| crystal | space group | case | theory | result | measured |
|---|---|---|---|---|---|
| orthorhombic VO | No. 63 | - | r²SCAN | density 5.74 g/cm³; cohesive energy 5.97 eV/atom | VO (Fm-3m): density 5.758 g/cm³, cohesive energy 1195 kJ/mol (heats of formation) |
| tetragonal GaSi2As | No. 122 | - | r²SCAN | density 3.89 g/cm³; energy above competing phases 222 meV/atom | - |
| LaBiV2O8 | I-4m2 | - | r²SCAN+rVV10 | density 5.47 g/cm³; energy above competing phases 17 meV/atom; cohesive energy 6.01 eV/atom | - |
| YZnAlSi | Pmmm | - | r²SCAN | density 4.77 g/cm³; energy above competing phases 204 meV/atom; cohesive energy 3.81 eV/atom; states at Fermi level 0.40 per eV per atom | - |
| tetragonal ZrO(C4O4) | No. 83 | - | r²SCAN | density 2.45 g/cm³; energy above competing phases 351 meV/atom; cohesive energy 6.42 eV/atom | - |
| orthorhombic ordered Ba0.5Sr0.5ZrO3 | No. 65 | - | r²SCAN | density 5.78 g/cm³; energy above competing phases 22 meV/atom; cohesive energy 6.80 eV/atom | - |
| orthorhombic AcOSe | No. 64 | - | r²SCAN | density 7.72 g/cm³; energy above competing phases 16 meV/atom; cohesive energy 5.79 eV/atom | - |
| rhombohedral KLaO2 | No. 166 | - | r²SCAN | density 4.69 g/cm³; cohesive energy 5.48 eV/atom | density 4.68 g/cm³ (α-NaFeO2 type, powder, directly measured, not X-ray density) |
| K2P3 | Fmmm | - | r²SCAN+rVV10 | density 2.03 g/cm³; energy above competing phases -34 meV/atom; cohesive energy 3.06 eV/atom | - |
| hexagonal SrCu2 | No. 191 | - | r²SCAN | density 5.40 g/cm³; cohesive energy 3.23 eV/atom; states at Fermi level 0.381 per eV per atom | - |
| CsPbCl3 | P63mc | - | r²SCAN+rVV10 | density 4.27 g/cm³; energy above competing phases 65 meV/atom; cohesive energy 3.34 eV/atom | CsPbCl3 (cubic perovskite, Pm-3m): density 4.168 g/cm³ (323 K, X-ray density) |
| tetragonal Mg2Ge | No. 140 | - | PBEsol | density 3.277 g/cm³; mean distance to the nearest neighbour 2.838 Å; lattice constant a 6.582 Å; lattice constant c 5.671 Å; mean distance from the Mg site to its 15 nearest neighbours 3.274 Å | Mg2Ge (antifluorite, Fm-3m): density 3.08 g/cm³ |
| cubic Mg2CoH6 | No. 225 | - | r²SCAN | density 2.95 g/cm³; cohesive energy 2.70 eV/atom; states at Fermi level 0.12 per eV per atom | - |
| cubic Sr2AgSb | No. 225 | - | r²SCAN+rVV10 | density 5.48 g/cm³; energy above competing phases 85 meV/atom; cohesive energy 3.26 eV/atom | - |
| PtSbAs | P213 | - | r²SCAN | density 10.61 g/cm³; cohesive energy 4.24 eV/atom | - |
| Y4Zn3Sn4 | R3m | no spin | r²SCAN | density 6.36 g/cm³; cohesive energy 3.78 eV/atom; states at Fermi level 0.156 per eV per atom | - |
| As2O3 | R3m | - | r²SCAN | density 3.53 g/cm³; cohesive energy 4.05 eV/atom | As2O3 (amorphous): density 3738 kg/m³ (298 K); As2O3 (phase not stated): cohesive energy 4.16 eV per atom (heats of formation) |
| orthorhombic CoCrO(PO4) | No. 74 | - | r²SCAN+U | density 4.22 g/cm³; energy above competing phases 29 meV/atom | - |
| tetragonal Ta2MnFe5B2 | No. 127 | - | PBE | density 10.93 g/cm³; energy above competing phases -2 meV/atom; cohesive energy 6.11 eV/atom; states at Fermi level 0.67 per eV per atom | - |
| orthorhombic MoBeZn | No. 74 | - | PBE | density 7.72 g/cm³; energy above competing phases 79 meV/atom; cohesive energy 3.81 eV/atom; states at Fermi level 0.27 per eV per atom | - |
| tetragonal Hf3Si2 | No. 127 | - | r²SCAN | density 10.96 g/cm³; energy above competing phases -21 meV/atom; cohesive energy 6.53 eV/atom; states at Fermi level 0.64 per eV per atom | density 10.92 g/cm³ (U3Si2 type) |
| tetragonal LaPt2AlGe | No. 129 | - | r²SCAN | density 10.73 g/cm³; energy above competing phases 47 meV/atom; cohesive energy 5.67 eV/atom; states at Fermi level 0.63 per eV per atom | - |
| orthorhombic TlCuTe | No. 62 | - | r²SCAN | density 7.93 g/cm³; energy above competing phases 24 meV/atom; cohesive energy 2.95 eV/atom | - |
| hexagonal LiHg3 | No. 194 | - | r²SCAN | density 11.75 g/cm³; energy above competing phases -5 meV/atom; cohesive energy 0.95 eV/atom; states at Fermi level 0.30 per eV per atom | - |
| hexagonal ZrCu2 | No. 191 | - | r²SCAN | density 7.99 g/cm³; cohesive energy 4.65 eV/atom; states at Fermi level 0.43 per eV per atom | - |
| AgSeS2 | P2/c | - | PBE | density 3.80 g/cm³; energy above competing phases 127 meV/atom; cohesive energy 2.72 eV/atom; states at Fermi level 0.10 per eV per atom | - |
| wurtz-stannite Ag2HgGeS4 | No. 31 | - | r²SCAN+rVV10 | density 5.64 g/cm³; energy above competing phases -4 meV/atom; cohesive energy 3.21 eV/atom | Ag2HgGeS4 (orthorhombic): density 5.629 g/cm³ (calculated from X-ray cell) |
| monoclinic SnTaO3F | No. 9 | - | r²SCAN+rVV10 | density 7.20 g/cm³; energy above competing phases 16 meV/atom; cohesive energy 6.19 eV/atom | - |
| tetragonal CsFeP | No. 129 | - | PBEsol | density 4.19 g/cm³; states at Fermi level 1.01 per eV per atom | - |
| nitratine (NaNO3) | No. 167 | - | r²SCAN | density 2.32 g/cm³; energy above competing phases -249 meV/atom; cohesive energy 3.88 eV/atom | density 2.27 g/cm³ (soda niter), cohesive energy 1795.4 kJ/mol, or 3.7216 eV per atom (298 K) |
| tetragonal PtGa2Te4 | No. 87 | - | r²SCAN+rVV10 | density 6.91 g/cm³; energy above competing phases 80 meV/atom; cohesive energy 3.52 eV/atom | - |
| rhombohedral NaAs2O3Cl | No. 160 | - | r²SCAN+rVV10 | density 3.56 g/cm³; energy above competing phases 50 meV/atom; cohesive energy 3.94 eV/atom | - |